Computed values

crystal & symmetry & case & theory & result \\
\hline
tetragonal ordered Ga$_{0.5}$Al$_{0.5}$P & P$\bar{4}$m2 & conduction electrons & r²SCAN+SOC & (S²σ/τ)_max at room temperature 13 ×10¹⁰ W/(m K² s); (S²σ/τ)_max at T = 600 K 43 ×10¹⁰ W/(m K² s); (S²σ/τ)_max at T = 900 K 87 ×10¹⁰ W/(m K² s) \\
orthorhombic Ba$_{6}$Mn$_{5}$O$_{16}$ & Cmce & - & r²SCAN+U & shear modulus G 49.1 GPa; E-modulus 127 GPa; Poisson ratio 0.29; density 5.96 g/cm^3; K 99.4 GPa; A^U 0.36 \\